1. CrMn2O5 in P2/c, No. 13: r²SCAN+U electron effective mass m* 2.20 m₀
2. Br6CeTe4 in C2/m, No. 12: r²SCAN+rVV10 electron effective mass m* 16.00 m₀
3. NaO2Tl in R-3m, No. 166: r²SCAN, over all directions electron effective mass m* 0.27 m₀
4. Sr4PBr5 in C2/m: r²SCAN+rVV10 electron effective mass m* 0.53 m₀
5. LiCd2InS4 in Cm: r2SCAN meta-GGA electron effective mass m* 0.24 m₀
6. Zr7O11N2 in P1: r2SCAN meta-GGA electron effective mass m* 8.47 m₀
7. Bi3InSe6 in R3m, No. 160: r²SCAN+rVV10 electron effective mass m* 0.20 m₀
8. AuNSr2 in R3m, No. 160: r2SCAN meta-GGA electron effective mass m* 0.27 m₀
9. ordered Zr0.75Ti0.25S2 in P-43m, No. 215: DFT (PBEsol) electron effective mass m* 0.60 m₀
10. CdMg2Se2Te4Zn3 in C2, No. 5: DFT (PBEsol) electron effective mass m* 0.11 m₀
11. SbPO5 in P4/nmm: AK13 electron effective mass m* 0.36 m₀
12. C14H16ClNO2 in P2_1, No. 4: r²SCAN+rVV10 electron effective mass m* 13.00 m₀